Computed values

r2SCAN+rVV10 gives CsInBr4 (Cmc21) a cell volume V of 867.8 Å³ and a number of formula units Z of 4.
r2SCAN+rVV10 gives YIF8 (P-1) a cell volume V of 1124 Å³ and a number of atoms in the cell of 80.